terbium ruthenium telluride (Tb<sub>5</sub>Ru<sub>2</sub>Te<sub>2</sub>) [Cmcm] was studied in r2SCAN meta-GGA (remark: 4f moments left out), where its net magnetic moment equals 0.00 μB/formula unit.